DFT results

crystal & symmetry & system & method & remark & depth of the conduction band minimum below the vacuum level in semilocal DFT [eV] & surface semilocal IP [eV] & experiment \\
\hline
CsCl-type strontia & - & (110)-oriented surface & r2SCAN+rVV10 & a learned potential puts a cut that couldn't be used 0.70 J/m² lower; the crystal distorts in a learned potential & 0.29 & 3.57 & SrO (Fm-3m): surface electron affinity = 1 eV \\
Cu₃TaTe₂Se₂ & Cmm2, No. 35 & (110)-oriented surface & r2SCAN+rVV10 & - & 3.18 & 4.46 & - \\
schmitterite (uranyl tellurite) & - & (100)-oriented surface & r2SCAN+rVV10 & the crystal distorts in a learned potential & 4.13 & 6.53 & - \\
thortveitite-type scandium pyrogermanate & C2/m, No. 12 & (110)-oriented surface & r2SCAN+rVV10 & - & 2.92 & 8.02 & - \\
B3 magnesia & - & (110)-oriented surface & r2SCAN & - & 1.95 & 6.29 & MgO (Fm-3m): surface ionisation energy = 9.1 eV (UPS); MgO (rocksalt, Fm-3m): surface electron affinity = 0.85 eV (300 K) \\